DFT results

Q: What does DFT-r2SCAN give for NaCuHf2Se5 (space group Cmcm)?
A: The hole effective mass along a is 0.20 m0, the c-axis hole effective mass is 0.69 m0 and the mh* along b is 10 m0.

Q: What does r2SCAN+U give for FeV2O6 (space group P42nm)?
A: The hole effective mass in the ab plane is 6.8 m0.

Task: estimate the DFT-r2SCAN result for MgB2O(OH)6 (space group P4_2/n).
Answer: hole effective mass in the ab plane 6.6 m0 and c-axis hole effective mass 18 m0

Task: estimate the r2SCAN+rVV10 result for C3H6ClN3 (space group P21/c).
Answer: hole effective mass at 14° from [101] 4.8 m0, hole effective mass at 12° from [10−1] 7.6 m0 and mh* along b 9.3 m0

Q: What does DFT-r2SCAN give for CsAuF6 (space group R-3)?
A: The hole effective mass in the ab plane is 7.5 m0 and the c-axis hole effective mass is 12 m0.

Task: estimate the DFT-r2SCAN result for Nb15MoO40F (space group C2).
Answer: mh* along b 2.7 m0 and mh* (6° from c) 12 m0

Q: What does DFT-r2SCAN give for La7Y5Nb4O28 (space group Pm)?
A: The hole effective mass at 3° from [10−1] is 1.1 m0, the mh* along b is 4.4 m0 and the m* of holes at 23° from the normal to (100) is 4.7 m0.

Q: What does DFT-r2SCAN give for Sc4OsCl4 (space group C2/c)?
A: The c-axis hole effective mass is 1.3 m0, the mh* along b is 31 m0 and the hole effective mass along a is 32 m0.

Q: What does DFT-r2SCAN give for Sr4Nb2O9 (space group P6_3/m)?
A: The hole effective mass in the ab plane is 3.9 m0 and the c-axis hole effective mass is 18 m0.

Task: estimate the r2SCAN+rVV10 result for RuC3O3Br2 (space group C2/m).
Answer: hole effective mass along a 3.1 m0 and mh* along b 7.3 m0

Q: What does r2SCAN+rVV10 give for Sc3SeBr4Cl3 (space group P3m1)?
A: The hole effective mass in the ab plane is 3.0 m0 and the c-axis hole effective mass is 1.8 m0.

Q: What does r2SCAN+rVV10 give for Rb5I4Br (space group I4/mmm)?
A: The hole effective mass in the ab plane is 1.8 m0 and the c-axis hole effective mass is 34 m0.

Q: What does DFT-r2SCAN give for Ba3Bi2O8 (space group R-3m)?
A: The hole effective mass in the ab plane is 4.2 m0 and the c-axis hole effective mass is 0.74 m0.

Q: What does r2SCAN+rVV10 give for Cs3InS3 (space group C2/m)?
A: The hole effective mass at 12° from [101] is 4.9 m0, the hole effective mass at 19° from [10−1] is 7.9 m0 and the mh* along b is 21 m0.

Task: estimate the DFT-r2SCAN result for K2ZnPu3O12 (space group P-1).
Answer: hole effective mass at 11° from [10−1] 12 m0

Q: What does r2SCAN+rVV10 give for UGeTe4 (space group Cmc2_1)?
A: The hole effective mass along a is 1.5 m0.

Task: estimate the DFT-r2SCAN result for RbRhSeS (space group R3m).
Answer: hole effective mass in the ab plane 1.0 m0 and c-axis hole effective mass 2.2 m0

Task: estimate the DFT-r2SCAN result for MnPS3 (space group P2_1/c).
Answer: hole effective mass along a 2.2 m0, mh* along b 2.6 m0 and hole effective mass mh* normal to the (001) plane 15 m0

Task: estimate the r2SCAN+rVV10 result for Ba4AsI5 (space group C2/m).
Answer: mh* along b 1.3 m0 and c-axis hole effective mass 5.3 m0

Task: estimate the DFT-r2SCAN result for ZnIn2TiO6 (space group R3).
Answer: hole effective mass in the ab plane 1.5 m0 and c-axis hole effective mass 4.3 m0

Task: estimate the r2SCAN+rVV10 result for Ba4CuInS6 (space group P21/c).
Answer: hole effective mass at 21° from [101] 2.5 m0, mh* along b 3.9 m0 and hole effective mass at 17° from [10−1] 35 m0

Task: estimate the r2SCAN+rVV10 result for Rb5UTe5 (space group C2/m).
Answer: mh* along b 5.3 m0, m* of holes at 17° from the normal to (100) 7.8 m0 and mh* (17° from c) 9.7 m0

Q: What does r2SCAN+rVV10 give for C6H3F3 (space group C2/c)?
A: The c-axis hole effective mass is 2.5 m0, the hole effective mass perpendicular to the bc plane is 34 m0 and the mh* along b is 37 m0.

Q: What does DFT-r2SCAN give for Ru2O5 (space group C2/m)?
A: The hole effective mass at 7° from the a axis is 0.97 m0, the mh* along b is 1.5 m0 and the m* of holes at 7° from the normal to (001) is 3.1 m0.

Q: What does DFT-r2SCAN give for ZrNF (space group P2_1/c)?
A: The c-axis hole effective mass is 0.65 m0 and the mh* along b is 0.75 m0.

Q: What does r2SCAN+rVV10 give for C4H14N2O6P2Zn2 (space group P2_1/c)?
A: The c-axis hole effective mass is 5.0 m0 and the mh* along b is 8.9 m0.

Task: estimate the DFT-r2SCAN result for Na5VO4F2 (space group Amm2).
Answer: mh* along b 1.6 m0 and c-axis hole effective mass 8.9 m0

Q: What does DFT-r2SCAN give for Sr2LaSbO6 (space group P21/c)?
A: The m* of holes at 12° from the normal to (001) is 2.6 m0, the mh* along b is 6.0 m0 and the hole effective mass at 12° from the a axis is 8.1 m0.

Task: estimate the r2SCAN+rVV10 result for terlinguaite (Hg2OCl).
Answer: hole effective mass along [10−1] 0.70 m0, mh* along b 1.9 m0 and hole effective mass at 13° from [101] 4.6 m0

Q: What does DFT-r2SCAN give for Mg3Al2N4 (space group C2/c)?
A: The m* of holes at 18° from the normal to (100) is 0.73 m0, the mh* along b is 3.8 m0 and the mh* (18° from c) is 5.2 m0.

Q: What does DFT-r2SCAN give for Pb2Nb2O3(SeO3)4 (space group C2/c)?
A: The mh* along b is 2.7 m0 and the mh* (2° from c) is 8.4 m0.

Task: estimate the r2SCAN+rVV10 result for C22H12S (space group P2_1).
Answer: mh* along b 9.2 m0